compound, symmetry, functional, NN Cd–Bi separation [Å], shortest Bi–Bi distance [Å], NN Am–Bi separation [Å]
AmCdBi2 intermetallic, "I4/mmm, #139", r2SCAN+rVV10, 3.08, 3.26, 3.36